Simulation summary

We ran r2SCAN meta-GGA on LaYBi (I4/mmm) and found that its total spin moment is 1.8 μB/formula unit.

When K6Ni5F24 (R-3m) is calculated with r2SCAN+U, the total spin moment is 0.00 μB/formula unit.

We ran r2SCAN+U on PbCrSbO6 (P-31c) and found that its total spin moment is 0.00 μB/formula unit.

When PtIn2Se5 (I41) is calculated with r2SCAN+rVV10, the total spin moment is 0.00 μB/formula unit.

We ran r2SCAN+rVV10 on KCuFeSe2 (Cccm) and found that its total spin moment is 0.00 μB/formula unit.

We ran HSE06 hybrid DFT on PaSbO5 (C2/c) and found that its total spin moment is 0.00 μB/formula unit.

We ran MS-PBEl on NdNi4Sn (Cmmm) (remark: another spin order may be lower) and found that its total spin moment is 2.98 μB/formula unit.

We ran r2SCAN meta-GGA on tetragonal LaC2 (I4/mmm) and found that its total spin moment is 0.00 μB/formula unit.

We ran r2SCAN meta-GGA on K2NiO2 (I4/mmm) and found that its total spin moment is 0.00 μB/formula unit.

We ran r2SCAN meta-GGA on CsAgI2 (Cmcm) and found that its total spin moment is 0.00 μB/formula unit.

When Ta3C2 (P-3m1) is calculated with r2SCAN meta-GGA, the total spin moment is 0.00 μB/formula unit.

When Ce3Pd20Si6 (Fm-3m) is calculated with r2SCAN meta-GGA, the total spin moment is 0.00 μB/formula unit.

We ran BLYP on NbSe3 (niobium triselenide) (P21/m) (remark: it relaxed far from the starting structure) and found that its total spin moment is 0.00 μB/formula unit.

We ran r2SCAN meta-GGA on CaBiGa2O6 (R3) and found that its total spin moment is 0.00 μB/formula unit.

We ran r2SCAN+U+rVV10 on LiFe2I6 (C2/c) and found that its total spin moment is 0.00 μB/formula unit.

When Ba2TiMnSe6 (P-3m1) is calculated with r2SCAN meta-GGA (remark: not the ground state), the total spin moment is 3.02 μB/formula unit.

When Gd2Ni2Ga (Immm) is calculated with r2SCAN meta-GGA, the total spin moment is 14.84 μB/formula unit.

When MoTcBr7 (P1) is calculated with r2SCAN+rVV10, the total spin moment is 0.00 μB/formula unit.

When YCuZn4 (P-6m2) is calculated with r2SCAN meta-GGA, the total spin moment is 0.00 μB/formula unit.

We ran r2SCAN+U on Ga2V4O9 (C2/c) and found that its total spin moment is 0.00 μB/formula unit.

When orthorhombic Ag2SO4 (Fddd) is calculated with r2SCAN meta-GGA, the total spin moment is 0.00 μB/formula unit.

When ScZrTc4 (F-43m) is calculated with r2SCAN meta-GGA, the total spin moment is 0.00 μB/formula unit.

We ran r2SCAN+rVV10 on (As4SeS2)(As4S3)2 (Cm) and found that its total spin moment is 0.00 μB/formula unit.

We ran HSE06 hybrid DFT on Sc6WO12 (R-3) and found that its total spin moment is 0.00 μB/formula unit.